{"formula": "Sc3AsTe3", "sg": "P21/m", "xc": "Boltzmann equation in the hybrid HSE06", "ratio of coherences' conductivity κC to total lattice thermal conductivity at 300 K (Boltzmann equation, HSE06) [%]": 3.56, "HSE06 mean relative line width of the phonon modes at 300 K from the Peierls-Boltzmann equation [%]": 1.31}
{"formula": "La2O2(O2)", "sg": "C2/m, no. 12", "xc": "Boltzmann equation in the hybrid HSE06", "ratio of coherences' conductivity κC to total lattice thermal conductivity at 300 K (Boltzmann equation, HSE06) [%]": 2.42, "HSE06 Boltzmann-transport lattice thermal conductivity anisotropy (highest/lowest direction) at 300 K": 1.55, "smallest principal value of the HSE06 BTE lattice thermal conductivity tensor at 300 K [W/(m K)]": 5.94, "HSE06 mean relative line width of the phonon modes at 300 K from the Peierls-Boltzmann equation [%]": 2.16, "κl,avg (HSE06, T = 300 K) [W/(m K)]": 7.9}